DFT results

According to r2SCAN+rVV10, 121Sb Mössbauer spectroscopy of RaCd2Sb2 (P-3m1, No. 164) has an isomer shift (IS) at the Sb site relative to InSb of 0.75 mm/s, a signed quadrupole coupling constant (QCC) of Sb of 2.27 mm/s, a zz component of the Sb electric-field-gradient tensor in its principal axis system of -5.17 ×10²¹ V/m² and a quadrupole asymmetry parameter for antimony of 0.00. According to DFT-r2SCAN, 121Sb Mössbauer spectroscopy of CoSb2O6 (P-31m, No. 162) has an isomer shift (IS) at the Sb site relative to InSb of 7.81 mm/s, a signed quadrupole coupling constant (QCC) of Sb of -2.74 mm/s, a zz component of the Sb electric-field-gradient tensor in its principal axis system of 6.26 ×10²¹ V/m² and a quadrupole asymmetry parameter for antimony of 0.00. At the r2SCAN+rVV10 level, 121Sb Mössbauer spectroscopy of Sr6PdSb2 (P-62m, No. 189) shows an isomer shift (IS) at the Sb site relative to InSb of 1.30 mm/s, a signed quadrupole coupling constant (QCC) of Sb of -0.03 mm/s, a zz component of the Sb electric-field-gradient tensor in its principal axis system of 0.067 ×10²¹ V/m² and a quadrupole asymmetry parameter for antimony of 0.00. According to DFT-r2SCAN, 121Sb Mössbauer spectroscopy of SrPt2SnSb (P4/nmm, No. 129) has an isomer shift (IS) at the Sb site relative to InSb of 1.51 mm/s, a signed quadrupole coupling constant (QCC) of Sb of -0.70 mm/s, a zz component of the Sb electric-field-gradient tensor in its principal axis system of 1.59 ×10²¹ V/m² and a quadrupole asymmetry parameter for antimony of 0.00. At the DFT-r2SCAN level, 121Sb Mössbauer spectroscopy of Ag2SbTeS4 (C2/c, No. 15) shows an isomer shift (IS) at the Sb site relative to InSb of -7.83 mm/s, a signed quadrupole coupling constant (QCC) of Sb of -1.08 mm/s, a zz component of the Sb electric-field-gradient tensor in its principal axis system of 2.46 ×10²¹ V/m² and a quadrupole asymmetry parameter for antimony of 0.76. According to DFT-r2SCAN, 121Sb Mössbauer spectroscopy of MnCr2SbO8 (Cmmm, No. 65) has an isomer shift (IS) at the Sb site relative to InSb of 7.98 mm/s, a signed quadrupole coupling constant (QCC) of Sb of -3.70 mm/s, a zz component of the Sb electric-field-gradient tensor in its principal axis system of 8.44 ×10²¹ V/m² and a quadrupole asymmetry parameter for antimony of 0.48. According to r2SCAN+rVV10, 121Sb Mössbauer spectroscopy of SbI3Br2Cl6 (P-1, No. 2) has an isomer shift (IS) at the Sb site relative to InSb of 4.42 mm/s, a signed quadrupole coupling constant (QCC) of Sb of -3.34 mm/s, a zz component of the Sb electric-field-gradient tensor in its principal axis system of 7.62 ×10²¹ V/m² and a quadrupole asymmetry parameter for antimony of 0.85. At the DFT-r2SCAN level, 121Sb Mössbauer spectroscopy of Hf3CSb (Cmcm, No. 63) shows an isomer shift (IS) at the Sb site relative to InSb of 2.27 mm/s, a signed quadrupole coupling constant (QCC) of Sb of 2.89 mm/s, a zz component of the Sb electric-field-gradient tensor in its principal axis system of -6.58 ×10²¹ V/m² and a quadrupole asymmetry parameter for antimony of 0.82. According to DFT-r2SCAN, 121Sb Mössbauer spectroscopy of Li5SbSe4 (Immm, No. 71) has an isomer shift (IS) at the Sb site relative to InSb of -8.42 mm/s, a signed quadrupole coupling constant (QCC) of Sb of -1.20 mm/s, a zz component of the Sb electric-field-gradient tensor in its principal axis system of 2.74 ×10²¹ V/m² and a quadrupole asymmetry parameter for antimony of 0.51. At the r2SCAN+rVV10 level, 121Sb Mössbauer spectroscopy of Sb2Te2O7 (C2/m, No. 12) shows an isomer shift (IS) at the Sb site relative to InSb of -6.00 mm/s, a signed quadrupole coupling constant (QCC) of Sb of 17.58 mm/s, a zz component of the Sb electric-field-gradient tensor in its principal axis system of -40.1 ×10²¹ V/m² and a quadrupole asymmetry parameter for antimony of 0.34. According to DFT-r2SCAN, 121Sb Mössbauer spectroscopy of Sn2SbO6 (P42/mnm, No. 136) has an isomer shift (IS) at the Sb site relative to InSb of -0.65 mm/s, a signed quadrupole coupling constant (QCC) of Sb of -2.00 mm/s, a zz component of the Sb electric-field-gradient tensor in its principal axis system of 4.56 ×10²¹ V/m² and a quadrupole asymmetry parameter for antimony of 0.58. According to DFT-r2SCAN, 121Sb Mössbauer spectroscopy of LiNpSb2O8 (Cmmm, No. 65) has an isomer shift (IS) at the Sb site relative to InSb of 7.80 mm/s, a signed quadrupole coupling constant (QCC) of Sb of -3.02 mm/s, a zz component of the Sb electric-field-gradient tensor in its principal axis system of 6.88 ×10²¹ V/m² and a quadrupole asymmetry parameter for antimony of 0.55. According to DFT-r2SCAN, the 121Sb Mössbauer spectrum of PdGeSbO6 (C2/c) has an isomer shift (IS) at the Sb site relative to InSb of 7.74 mm/s, a signed quadrupole coupling constant (QCC) of Sb of 4.21 mm/s, a zz component of the Sb electric-field-gradient tensor in its principal axis system of -9.60 ×10²¹ V/m² and a quadrupole asymmetry parameter for antimony of 0.88. At the r2SCAN+rVV10 level, 121Sb Mössbauer spectroscopy of RbCuSbCl6 (P1, No. 1) shows an isomer shift (IS) at the Sb site relative to InSb of -8.22 mm/s, a signed quadrupole coupling constant (QCC) of Sb of 6.44 mm/s, a zz component of the Sb electric-field-gradient tensor in its principal axis system of -14.7 ×10²¹ V/m² and a quadrupole asymmetry parameter for antimony of 0.57. According to DFT-r2SCAN, 121Sb Mössbauer spectroscopy of AgSbSe2 (C2/c, No. 15) has an isomer shift (IS) at the Sb site relative to InSb of -5.20 mm/s, a signed quadrupole coupling constant (QCC) of Sb of 6.74 mm/s, a zz component of the Sb electric-field-gradient tensor in its principal axis system of -15.4 ×10²¹ V/m² and a quadrupole asymmetry parameter for antimony of 0.67. According to DFT-r2SCAN, 121Sb Mössbauer spectroscopy of Cs2SbF5 (Cmcm, No. 63) has an isomer shift (IS) at the Sb site relative to InSb of -4.56 mm/s, a signed quadrupole coupling constant (QCC) of Sb of 13.18 mm/s, a zz component of the Sb electric-field-gradient tensor in its principal axis system of -30.1 ×10²¹ V/m² and a quadrupole asymmetry parameter for antimony of 0.08.